Simulation summary

compound & symmetry & method & remark & total magnetic moment per formula unit [μB] \\
\hline
Al4Ge3O12 & P2_12_12 & r2SCANh & - & 0.00 \\
MgRh2Ge & I4/mmm & DFT-r2SCAN & - & 0.00 \\
HfNiAs & Pnma & DFT-PBE & - & 0.00 \\
Au3NbTe4 & P2/m & r2SCAN+rVV10 & - & 0.00 \\
YZrPd6 & Fm-3m & DFT-r2SCAN & - & 0.00 \\
MnCo5Ga4 & P4/mmm & DFT-HSE06 & - & 7.90 \\
inverse spinel CoGa2O4 & Imma & vdW-DF-cx & in its own antiferromagnetic order & 0.00 \\
V2O5 & P4/nmm & r2SCAN+U+rVV10 & - & 0.00 \\
HoBi & Fm-3m & DFT-PBEsol & not the ground state & 3.73 \\
Nb12MnAl3 & Pmmm & DFT-r2SCAN & - & 0.3 \\
CrTi23O48 & Pmmm & r2SCAN+U & - & 0.00 \\
Rb2SrMn4P4 & I4/mmm & r2SCAN+rVV10 & - & 0.00 \\
HfZrV2O8 & P422 & DFT-r2SCAN & another spin order may be lower & 2.00 \\
K3Mg2USe6 & C2/m & r2SCAN+rVV10 & - & 0.00 \\
AgCoPuCl6 & P-31c & r2SCAN+U & - & 0.00 \\
CaYPtSi3 & Imm2 & DFT-r2SCAN & - & 0.00 \\
Ca2ZrTiSi2O10 & P-1 & PBE0 & - & 0.00 \\
GeSb4Te4 & P-3m1 & vdW-DF3-opt2 & - & 0.00 \\
ScMgIn & P-62m & DFT-r2SCAN & - & 0.00 \\
CoCrF6 & R-3 & DFT (LDA) & - & 1.00 \\
K2CuTaSe4 & Fddd & DFT-r2SCAN & - & 0.00 \\
Sc3RhC4 & C2/m & DFT-PBE & - & 0.00 \\
Zr4Ru4Rh3As6 & I4/mmm & DFT-PBE & - & 0.00 \\
Al2GeTe & I-42d & HSEsol & - & 0.00 \\